Simulation summary

r2SCAN with HSE06 band edges run on Ta2O3(TeO3)2 (P21/c, no. 14), Tb atom occupying a Te lattice site (Tb_Te), 4e (0.46, 0.06, 0.83) (remark: 4f levels left out) finished: trap level Et − Ev (3+/2+) = 0.88 eV, trap depth Ec − Et (3+/2+) = 3.79 eV
HSE06 hybrid DFT run on ordered Hf0.5Zr0.5O2 (Pc, no. 7), Ti atom occupying a Hf lattice site adjacent to a La atom occupying a Zr lattice site (Ti_Hf–La_Zr), ordered alloy structure (remark: the host may rearrange around La_Zr–Ti_Hf(+1)) finished: trap level Et − Ev (1+/0) = 0.61 eV, trap depth Ec − Et (1+/0) = 4.98 eV
HSE06 hybrid DFT run on Rb2Na3ReO6 (C2/m), F on O's site, site 4i at 0.3 0 0.67 (remark: further charges may be stable) finished: trap level Et − Ev (1+/0) = 2.73 eV, trap depth Ec − Et (1+/0) = 0.81 eV
HSE06 hybrid DFT run on natrotantite (Na2Ta4O11), C atom occupying an O lattice site (C_O), 18e (0.75, 0, 0.25) finished: trap level Et − Ev (4+/2+) = 2.75 eV, trap depth Ec − Et (4+/2+) = 2.26 eV, trap level Et − Ev (2+/1+) = 2.99 eV, trap depth Ec − Et (2+/1+) = 2.02 eV
HSE06 hybrid DFT run on magnesium selenite (Pnma, no. 62), F atom occupying an O lattice site (F_O), on the 8d position, fractional coordinates 0.18, 0.08, 0.36 finished: trap level Et − Ev (1+/0) = 2.44 eV, trap depth Ec − Et (1+/0) = 3.18 eV, trap level Et − Ev (0/1−) = 3.66 eV, trap depth Ec − Et (0/1−) = 1.95 eV
r2SCAN+rVV10 with HSE06 band edges run on sulvanite-type Cu3NbTe4, Te interstitial (Te_i) (remark: further charges may be stable) finished: trap level Et − Ev (1+/0) = 0.54 eV, trap depth Ec − Et (1+/0) = 0.99 eV, trap level Et − Ev (0/1−) = 1.41 eV, trap depth Ec − Et (0/1−) = 0.11 eV
HSE06 hybrid DFT run on Ag2SnTe2Se (Cmc21), N on Te's site finished: trap level Et − Ev (0/1−) = 0.08 eV, trap depth Ec − Et (0/1−) = 0.45 eV
r2SCAN+rVV10 with HSE06 band edges run on RbYS2 (R-3m, no. 166), F atom occupying a S lattice site (F_S) finished: trap level Et − Ev (1+/0) = 3.20 eV, trap depth Ec − Et (1+/0) = 0.07 eV